{"formula": "Ag2Sc2HfS6 (silver scandium hafnium sulfide)", "sg": "P-31m", "case": "hole-type charge carriers", "xc": "HSE06+SOC", "maximum power factor divided by relaxation time at room temperature [×10¹⁰ W/(m K² s)]": 34, "maximum power factor divided by relaxation time at 600 K [×10¹⁰ W/(m K² s)]": 65, "maximum power factor divided by relaxation time at 900 K [×10¹⁰ W/(m K² s)]": 91}
{"formula": "Zn2SnSiP4", "sg": "I-4", "case": "electron transport", "xc": "HSE06+SOC", "maximum power factor divided by relaxation time at room temperature [×10¹⁰ W/(m K² s)]": 13, "maximum power factor divided by relaxation time at 600 K [×10¹⁰ W/(m K² s)]": 42, "maximum power factor divided by relaxation time at 900 K [×10¹⁰ W/(m K² s)]": 79}
{"formula": "BaInAsO", "sg": "Pmc21", "case": "electron transport", "xc": "HSE06+SOC", "maximum PF/τ at 900 K with a Seebeck coefficient of at least 100 μV/K in magnitude [×10¹⁰ W/(m K² s)]": 16}
{"formula": "YAsSe", "sg": "Pnma", "case": "electron transport", "xc": "r2SCAN+SOC", "remark": "The undoped crystal's own electrons and holes change the coefficient by 10 μV/K or more up to 10¹⁹ per cm³ at 300 K, up to 10¹⁹ at 600 K and up to 10²⁰ at 900 K, and the second set's often at heavier doping and lower temperature too. Those values hang on the gap, and on giving electrons and holes the same relaxation time. r2SCAN usually makes a gap too narrow", "maximum power factor divided by relaxation time at 600 K [×10¹⁰ W/(m K² s)]": 60, "maximum power factor divided by relaxation time at 900 K [×10¹⁰ W/(m K² s)]": 87}